Calculated properties

crystal & space group & system & theory & incompressibility [GPa] \\
\hline
Ce2CsCl6 & P-31m, trigonal & - & r²SCAN+U & 10 \\
CuFeTeO6 & P42nm & - & r²SCAN+U & 196 \\
Al3CuNi & Cmcm, orthorhombic & - & r2SCAN & 131 \\
La5Si2Bi & I4/mcm & - & r2SCAN & 50 \\
Ag2Hf3OF12 & R-3m & - & r2SCAN & 85 \\
C8H6ClF3N2O4 & P-1, triclinic & - & r²SCAN+rVV10 & 14 \\
AlCl3 & C2/m & - & r2SCAN & 17 \\
PtCo2Zr2 & P4/mbm, tetragonal & - & r2SCAN & 161 \\
InAgMg2Ba & I4mm, tetragonal & - & PBEsol & 39 \\
Mo5V3 & Im-3m, cubic & - & r2SCAN & 250 \\
CuRhMg4 & P4/mmm, tetragonal & - & PBEsol & 65 \\
Sc2BaS3 & P-3m1, trigonal & - & SevenNet-0 (machine-learned potential) & 66 \\
Ir3V & I4/mmm, tetragonal & - & PET-OMat-S (machine-learned potential) & 318 \\
K4Sc14S21 & C2/m & - & r2SCAN & 47 \\
AlNi5P2 & Immm, orthorhombic & - & r2SCAN & 181 \\
AlY5S4 & I4/m, tetragonal & - & r2SCAN & 82 \\
Au5Pm & F-43m, cubic & - & r2SCAN & 130 \\
NiCo2ScC & P4/mmm, tetragonal & - & r2SCAN & 188 \\
AgLuSrS3 & Cmcm, orthorhombic & - & PBEsol & 60 \\
Bi2PbO6 & P-31m, trigonal & same cell size and shape as CaBi2O6 & MACE-MPA-0 (machine-learned potential) & 115 \\
Ta2FeS6 & P-31m, trigonal & - & r2SCAN & 29 \\
Ti3ZrMgS8 & R-3m, rhombohedral & - & r2SCAN & 52 \\
InPd4Y2Si3 & P-4m2, tetragonal & - & r2SCAN & 131 \\
Sc5HfAg4 & P4/mmm & - & r2SCAN & 86 \\